First-principles data

At the r²SCAN+rVV10 level, WMo3Te2Se2S4 (P3m1) shows a vibrational free energy at 50 K of 42 meV per atom, a vibrational free energy at 100 K of 40 meV per atom, a vibrational free energy at 200 K of 26 meV per atom, a vibrational free energy at 298 K of 3 meV per atom, a vibrational free energy at 600 K of -109 meV per atom and a vibrational free energy at 1000 K of -317 meV per atom.
At the r²SCAN+U level, Y3Ga3Cr2O12 (Ia-3d) shows a vibrational free energy at 50 K of 70 meV per atom, a vibrational free energy at 100 K of 69 meV per atom, a vibrational free energy at 200 K of 62 meV per atom, a vibrational free energy at 298 K of 47 meV per atom, a vibrational free energy at 600 K of -32 meV per atom and a vibrational free energy at 1000 K of -191 meV per atom.
At the r²SCAN level, BiCuO3 (Pnma) shows a vibrational free energy at 50 K of 62 meV per atom, a vibrational free energy at 100 K of 59 meV per atom, a vibrational free energy at 200 K of 47 meV per atom, a vibrational free energy at 298 K of 28 meV per atom, a vibrational free energy at 600 K of -69 meV per atom and a vibrational free energy at 1000 K of -253 meV per atom.
According to r²SCAN, Na6CeO5 (I4mm) has a vibrational free energy at 50 K of 46 meV per atom, a vibrational free energy at 100 K of 44 meV per atom, a vibrational free energy at 200 K of 32 meV per atom, a vibrational free energy at 298 K of 10 meV per atom, a vibrational free energy at 600 K of -97 meV per atom and a vibrational free energy at 1000 K of -297 meV per atom.
At the r²SCAN+U level, LiLa4CoO8 (Cmmm) shows a vibrational free energy at 50 K of 54 meV per atom, a vibrational free energy at 100 K of 52 meV per atom, a vibrational free energy at 200 K of 40 meV per atom, a vibrational free energy at 298 K of 20 meV per atom, a vibrational free energy at 600 K of -82 meV per atom and a vibrational free energy at 1000 K of -273 meV per atom.
According to r²SCAN+rVV10, SrAl2Se4 (Cccm) has a vibrational free energy at 50 K of 34 meV per atom, a vibrational free energy at 100 K of 29 meV per atom, a vibrational free energy at 200 K of 9 meV per atom, a vibrational free energy at 298 K of -21 meV per atom, a vibrational free energy at 600 K of -157 meV per atom and a vibrational free energy at 1000 K of -395 meV per atom.
At the r²SCAN level, full-Heusler Fe2TaAl shows a vibrational free energy at 50 K of 48 meV per atom, a vibrational free energy at 100 K of 46 meV per atom, a vibrational free energy at 200 K of 36 meV per atom, a vibrational free energy at 298 K of 17 meV per atom, a vibrational free energy at 600 K of -82 meV per atom and a vibrational free energy at 1000 K of -272 meV per atom.
According to r²SCAN, La3Pd4Zn4 (Immm) has a vibrational free energy at 50 K of 19 meV per atom, a vibrational free energy at 100 K of 12 meV per atom, a vibrational free energy at 200 K of -16 meV per atom, a vibrational free energy at 298 K of -56 meV per atom, a vibrational free energy at 600 K of -223 meV per atom and a vibrational free energy at 1000 K of -505 meV per atom.